Q: What does r²SCAN+U give for KMn(CO3)2 (space group P-1)?
A: The volume of the unit cell (Z = 1) is 122.7 Å³.